Computed values

We ran r2SCAN+SOC on electron transport in AlCo2Ta2Sb (I-42d, tetragonal) (remark: The undoped crystal's own electrons and holes change the coefficient by 10 μV/K or more up to 10¹⁸ per cm³ at 900 K, and the second set's often at heavier doping and lower temperature too. Those values hang on the gap, and on giving electrons and holes the same relaxation time. HSE06 gives these bands a gap of 1.31 eV) and found that its thermoelectric power (TEP) at 300 K with doping of 1e+18 per cubic centimetre is -582 μV K⁻¹, its thermoelectric power (TEP) at 300 K with doping of 1e+19 per cubic centimetre is -385 μV K⁻¹, its thermoelectric power (TEP) at 300 K with doping of 1e+20 per cubic centimetre is -201 μV K⁻¹ and its thermoelectric power (TEP) at 300 K with doping of 1e+21 per cubic centimetre is -71 μV K⁻¹.
When Cu3MgPd2 (P4/mmm, tetragonal) is calculated with BEEF-vdW, the average volume per atom is 14.6 Å³ per atom.
When PtRh4La2As3 (P-4m2, tetragonal) is calculated with DFT (r2SCAN), the La 5d orbital occupancy per atom is 2.1, the normalized first moment of the occupied La 5d projected density of states about EF is -2.94 eV, the La 4f orbital occupancy per atom is 0.2, the normalized first moment of the occupied La 4f projected density of states about EF is -1.84 eV, the Rh 4d orbital occupancy per atom is 8.3 and the normalized first moment of the occupied Rh 4d projected density of states about EF is -2.73 eV.
When FeNiGe (P-62m) is calculated with PBEsol+DMFT, the max. long-lived d moment (PM state) is 1.806 μB, the highest instantaneous on-site magnetic moment of the d electrons is 2.309 μB and the mass enhancement m*/m is 4.311.